Computed values

hexagonal barium antimonide (BaSb) in P-6m2 was studied in PET-OMAD-S (machine-learned potential), where its third-law entropy at 298.15 K equals 100.52 J/(mol K).
Within PBEsol+DMFT, hexagonal MoAl intermetallic in P6₃/mmc is found to have a Sommerfeld coefficient γ of 3.554 mJ/(mol K²).
Within r2SCAN meta-GGA, orthorhombic Ca₅Mg₂Zn intermetallic in Pbam is found to have an energy above the convex hull of 42 meV atom⁻¹, a cohesive energy of 1.99 eV/atom, a D(E_F) of 0.82 per eV per atom, a band value of the electronic specific heat coefficient of 15.44 mJ/(mol K²) and a density of 2.01 g/cc.
Within PET-MAD, anharmonic (SCPH), at 300 K, on a structure that the potential relaxed and DFT didn't, monoclinic cesium copper titanium selenide (CsCu₃TiSe₄) in P2₁/m (temperature: 300) is found to have a SCPH atomic volume at room temperature using a machine learning interatomic potential of 25.43 A^3/atom and a MLP-based SCPH phonon entropy S_ph at room temperature of 365.4 J/(mol K).
orthorhombic SrPdSn₆ intermetallic in Amm2 was studied in r2SCAN meta-GGA, where its energy above the convex hull equals 143 meV atom⁻¹, its cohesive energy equals 3.41 eV/atom, its D(E_F) equals 0.43 per eV per atom, its band value of the electronic specific heat coefficient equals 8.16 mJ/(mol K²), its density equals 7.00 g/cc and its formation energy with SOC equals -0.223 eV/atom.
Within r2SCAN meta-GGA, Ti7Ga2 in P-3m1 is found to have an energy above the convex hull of 46 meV atom⁻¹, a cohesive energy of 4.54 eV/atom, a D(E_F) of 0.96 per eV per atom, a band value of the electronic specific heat coefficient of 20.25 mJ/(mol K²) and a density of 5.31 g/cc.
orthorhombic yttrium nickel palladium arsenide (Y₄Ni₃PdAs₄) in Pmm2 was studied in PBEsol+DMFT, where its Sommerfeld coefficient γ equals 9.46 mJ/(mol K²).
cubic MgHfAu₂ intermetallic in Fm-3m was studied in r2SCAN meta-GGA, where its energy above the convex hull equals 2 meV atom⁻¹, its cohesive energy equals 4.32 eV/atom, its D(E_F) equals 0.48 per eV per atom, its band value of the electronic specific heat coefficient equals 4.56 mJ/(mol K²), its density equals 13.48 g/cc and its formation energy with SOC equals -0.622 eV/atom.